First-principles data

r2SCAN+rVV10 gives LaPb₆O₇Br (Cmcm) a hull distance of 0.0 meV atom⁻¹, a cohesion energy of 4.65 eV per atom, a ρ of 8.37 g cm⁻³ and a formation enthalpy with spin-orbit coupling of -1.601 eV per atom. r2SCAN predicts that UNa₂O₂Se₂ (C2/m) has a hull distance of 32 meV atom⁻¹, a cohesion energy of 4.74 eV per atom, a ρ of 5.38 g cm⁻³ and a formation enthalpy with spin-orbit coupling of -2.142 eV per atom. r2SCAN+U predicts that Cr-jarosite KCr₃S₂O₁₄H₆ has a hull distance of 0.0 meV atom⁻¹ and a ρ of 3.12 g cm⁻³. r2SCAN+rVV10 predicts that Bi2TeSCl2 (P3m1) has a hull distance of 39 meV atom⁻¹, a cohesion energy of 2.95 eV per atom, a ρ of 5.89 g cm⁻³ and a formation enthalpy with spin-orbit coupling of -0.639 eV per atom. r2SCAN gives Ba4SnF10 (I4/m) a hull distance of 53 meV atom⁻¹, a cohesion energy of 5.14 eV per atom, a ρ of 4.98 g cm⁻³ and a formation enthalpy with spin-orbit coupling of -3.790 eV per atom. r2SCAN+rVV10 predicts that C₇H₆ClN₅Zn (P2₁/c) has a hull distance of 231 meV atom⁻¹, a cohesion energy of 4.84 eV per atom and a ρ of 1.86 g cm⁻³. r2SCAN predicts that AgZn3F8 (Cm) has a hull distance of 94 meV atom⁻¹, a cohesion energy of 3.37 eV per atom and a ρ of 4.74 g cm⁻³. r2SCAN+rVV10 gives C19H15NO3S (P-1) a hull distance of 182 meV atom⁻¹, a cohesion energy of 5.24 eV per atom and a ρ of 1.53 g cm⁻³. r2SCAN predicts that AlGaN₂ (Pmc2₁) has a hull distance of 3 meV atom⁻¹, a cohesion energy of 5.14 eV per atom and a ρ of 4.76 g cm⁻³. r2SCAN+rVV10 gives C34H30N4O2 (P-1) a hull distance of 167 meV atom⁻¹, a cohesion energy of 5.17 eV per atom and a ρ of 1.36 g cm⁻³. r2SCAN predicts that Nb₂AcCs₃O₈ (P-3m1) has a hull distance of 10 meV atom⁻¹, a cohesion energy of 5.75 eV per atom, a ρ of 5.00 g cm⁻³ and a formation enthalpy with spin-orbit coupling of -2.814 eV per atom. r2SCAN+rVV10 predicts that Bi₄Te₅S (Cm) has a hull distance of 28 meV atom⁻¹, a cohesion energy of 2.85 eV per atom, a ρ of 7.44 g cm⁻³ and a formation enthalpy with spin-orbit coupling of -0.189 eV per atom. r2SCAN+U predicts that RuZnCuO₄ (Imma) has a hull distance of 43 meV atom⁻¹ and a ρ of 6.37 g cm⁻³. r2SCAN+rVV10 predicts that C4H10Co2Cs2O12P4 (P21/c) has a hull distance of 50 meV atom⁻¹, a cohesion energy of 4.71 eV per atom and a ρ of 3.06 g cm⁻³. r2SCAN+rVV10 predicts that C₁₀H₁₀BCl₂F₄Mo (Pmmn) has a hull distance of 113 meV atom⁻¹, a cohesion energy of 4.93 eV per atom and a ρ of 2.20 g cm⁻³. r2SCAN gives Cs₂H₃PO₈Se (P2₁/c) a hull distance of 0.0 meV atom⁻¹, a cohesion energy of 4.08 eV per atom and a ρ of 3.42 g cm⁻³. r2SCAN+U predicts that PuBiPbO₆ (P-31c) has a hull distance of 178 meV atom⁻¹ and a ρ of 8.49 g cm⁻³. r2SCAN+U predicts that Sr2CrHfO6 (I4/m) has a hull distance of 27 meV atom⁻¹, a ρ of 6.73 g cm⁻³ and a formation enthalpy with spin-orbit coupling of -3.175 eV per atom. r2SCAN predicts that monoclinic Ga₂S₃ has a hull distance of 0.0 meV atom⁻¹, a cohesion energy of 3.72 eV per atom and a ρ of 3.56 g cm⁻³. In the lab, it shows a cohesive energy of 3.92 eV per atom (heats of formation) and a density of 3.65 g/cm³ (298 K). r2SCAN+U predicts that ZnMg₃₀CuO₃₂ (P4/mmm) has a hull distance of 9 meV atom⁻¹ and a ρ of 3.82 g cm⁻³. r2SCAN+rVV10 gives KSbS₂ (C2/c) a hull distance of 0.0 meV atom⁻¹, a cohesion energy of 3.34 eV per atom, a ρ of 3.26 g cm⁻³ and a formation enthalpy with spin-orbit coupling of -0.864 eV per atom. Experimentally, it has a density of 3.19 g/cm³ (direct density measurement). r2SCAN gives AlScK₂O₄ (I-4) a hull distance of 66 meV atom⁻¹, a cohesion energy of 5.44 eV per atom and a ρ of 2.77 g cm⁻³. r2SCAN gives Zn₂Sr₃Li₂P₄ (P-3m1) a hull distance of 20 meV atom⁻¹, a cohesion energy of 3.27 eV per atom and a ρ of 3.75 g cm⁻³. r2SCAN+rVV10 predicts that Mg₂GeTe₄ (Pnma) has a hull distance of 26 meV atom⁻¹, a cohesion energy of 3.12 eV per atom, a ρ of 4.95 g cm⁻³ and a formation enthalpy with spin-orbit coupling of -0.589 eV per atom. r2SCAN+rVV10 predicts that C₁₀H₁₉Br₂N₃ (P2₁) has a hull distance of 118 meV atom⁻¹, a cohesion energy of 4.29 eV per atom and a ρ of 1.66 g cm⁻³. r2SCAN gives Cs₃IO₅ (Cmcm) a hull distance of 0.0 meV atom⁻¹, a cohesion energy of 3.19 eV per atom, a ρ of 5.05 g cm⁻³ and a formation enthalpy with spin-orbit coupling of -1.236 eV per atom. r2SCAN predicts that Y2Ag3ScS6 (C2/m) has a hull distance of 38 meV atom⁻¹, a cohesion energy of 4.70 eV per atom and a ρ of 4.63 g cm⁻³. r2SCAN predicts that Zn₄Cu₅Te₃O₁₈ (C2/c) has a hull distance of 31 meV atom⁻¹, a cohesion energy of 3.89 eV per atom, a ρ of 6.17 g cm⁻³ and a formation enthalpy with spin-orbit coupling of -1.104 eV per atom. r2SCAN predicts that NbSbO4 (P-1) has a hull distance of 42 meV atom⁻¹, a cohesion energy of 5.65 eV per atom, a ρ of 5.53 g cm⁻³ and a formation enthalpy with spin-orbit coupling of -2.253 eV per atom. Measurements on NbSbO4 (stibiocolumbite, Pna21) find a density of 5.728 g/cm³ (calculated from X-ray cell). r2SCAN+rVV10 predicts that Fr2HgI2Cl2 (P21/m) has a hull distance of 0.0 meV atom⁻¹, a ρ of 5.49 g cm⁻³ and a formation enthalpy with spin-orbit coupling of -1.449 eV per atom. r2SCAN+U gives SrBiFeO4 (P21/m) a hull distance of 107 meV atom⁻¹, a ρ of 5.84 g cm⁻³ and a formation enthalpy with spin-orbit coupling of -1.887 eV per atom. r2SCAN+rVV10 gives C₁₆H₁₆BLiO₂₀ (I-4) a hull distance of 187 meV atom⁻¹, a cohesion energy of 5.05 eV per atom and a ρ of 1.70 g cm⁻³.